formula, symmetry, case, theory, CBM depth below vacuum [eV]
monoclinic BaInTaO5, No. 15, "(010) facet, t_film = 9.7 Å", hybrid DFT (HSE06), 3.64
monoclinic SnGeS3, No. 14, "(100) facet, outermost layer S, subsurface Ge, from the bulk band edges", hybrid DFT (HSE06), 3.69
tetragonal SrCrF4, No. 140, "(101) facet, outermost layer F, subsurface Cr, from the bulk band edges", r2SCAN+U, 2.12
Zr2Ru3Sb2, R3m, "(01-15) surface, ending in Ru over Zr and Ru, from the bulk band edges", hybrid DFT (HSE06), 2.66
monoclinic Pb3SSeTe, No. 11, "(110) facet, t_film = 7.7 Å", sX-LDA, 3.58
tetragonal LiMgBN2, No. 119, "(100) facet, t_film = 3.8 Å", DFT-PBEsol, 2.22
double perovskite Ca2ScSbO6, -, "(010) facet, t_film = 11.3 Å", r2SCAN+D3(BJ)-ATM, 3.49
Ni-diopside (CaNiSi2O6), -, "(110) facet, outermost layer O, subsurface Ni, from the bulk band edges", r2SCAN+U, 2.71
Sn2HfS6, -, 2D sheet, DFT (r2SCAN), 5.58
tetragonal YOCl, P4/nmm, "(100) surface, 7.7 Å film", DFT (LDA), 2.48
monoclinic BaGa2Si2O8, No. 15, "(110) facet, outermost layer O, subsurface Si, from the bulk band edges", DFT (r2SCAN), 2.91
monoclinic Cu2GaAlSe2S2, No. 5, "(11-1) facet, outermost layer Cu, subsurface Se, from the bulk band edges", hybrid DFT (HSE06), 3.53
rhombohedral Ce(HCO2)3, No. 160, "(11-20) facet, outermost layer O, subsurface H, C and O, from the bulk band edges", r2SCAN+U, 2.94
monoclinic Sc2Ga3AlN6, No. 12, "(100) facet, t_film = 13.6 Å", DFT (r2SCAN), 2.91
Sr3ZnTa2O9, P-3m1, "(10-11) surface, ending in half a plane of ZnO2 over SrO, from the bulk band edges", DFT (r2SCAN), 1.99
chalcopyrite CuBSe2, No. 122, "(110) facet, outermost layer Se, subsurface CuB, from the bulk band edges", DFT (r2SCAN), 3.17